{"compound": "Ba₄PtTi₂O₁₀", "space_group": "#64", "method": "r2SCAN meta-GGA", "constant-volume heat capacity at 50 K [J/(mol K)]": 83, "constant-volume heat capacity at 100 K [J/(mol K)]": 173, "constant-volume heat capacity at 200 K [J/(mol K)]": 287, "constant-volume heat capacity at 298 K [J/(mol K)]": 343, "constant-volume heat capacity at 600 K [J/(mol K)]": 400, "constant-volume heat capacity at 1000 K [J/(mol K)]": 415}
{"compound": "KLi₂BO₃", "space_group": "#62", "method": "r2SCAN meta-GGA", "constant-volume heat capacity at 50 K [J/(mol K)]": 23.1, "constant-volume heat capacity at 100 K [J/(mol K)]": 51.8, "constant-volume heat capacity at 200 K [J/(mol K)]": 92.4, "constant-volume heat capacity at 298 K [J/(mol K)]": 117.6, "constant-volume heat capacity at 600 K [J/(mol K)]": 151.9, "constant-volume heat capacity at 1000 K [J/(mol K)]": 165.2}
{"compound": "PrCo(CN)₆", "space_group": "#194", "method": "r2SCAN meta-GGA", "constant-volume heat capacity at 50 K [J/(mol K)]": 60, "constant-volume heat capacity at 100 K [J/(mol K)]": 120, "constant-volume heat capacity at 200 K [J/(mol K)]": 199, "constant-volume heat capacity at 298 K [J/(mol K)]": 241, "constant-volume heat capacity at 600 K [J/(mol K)]": 288, "constant-volume heat capacity at 1000 K [J/(mol K)]": 315}
{"compound": "Ba₃As₂P", "space_group": "#189", "method": "r2SCAN+rVV10", "constant-volume heat capacity at 50 K [J/(mol K)]": 72.0, "constant-volume heat capacity at 100 K [J/(mol K)]": 117.0, "constant-volume heat capacity at 200 K [J/(mol K)]": 139.2, "constant-volume heat capacity at 298 K [J/(mol K)]": 144.6, "constant-volume heat capacity at 600 K [J/(mol K)]": 148.2, "constant-volume heat capacity at 1000 K [J/(mol K)]": 149.4}